Computed values

Crystal  Space group  Method  Remark  Result
hexagonal SrAuSn  P6₃/mmc  DFT (PBEsol)  doubtful: it relaxed to a cell whose proportions differ from the given one's by over 8%  unit cell volume 158.2 Å³; number of atoms in the cell 6
rhombohedral CuNi₄Se₅  R3m  r2SCAN+rVV10  -  unit cell volume (hexagonal axes) 497.1 Å³; number of formula units Z 3